With the study of a defect (r2SCAN, against HSE06's band edges, with one trapped carrier's self-interaction removed), we obtain for Cl at an interstitial site (Cl_i) in Sr6CaSnB6O18 (space group R-3, No. 148) a defect's formation energy in mid-gap, under the growth that favours it of 2.42 eV and an interstitial's formation energy in mid-gap, from its element of 0.98 eV.
With the study of a defect (r2SCAN+rVV10, against HSE06's band edges), we obtain for C on N's site in W(N3)6 (space group P-3) a defect's formation energy in mid-gap, under the growth that favours it of 0.62 eV.
With the study of a defect (r2SCAN+rVV10, against HSE06's band edges), we obtain for C on the N site (C_N) in WSi2N4 (space group R-3m, No. 166) a defect's formation energy in mid-gap, under the growth that favours it of 1.19 eV.
Calculations on V on Si's site in SiN2 (space group Pa-3) with the study of a defect (r2SCAN, against HSE06's band edges) yield a defect's formation energy in mid-gap, under the growth that favours it of 0.81 eV.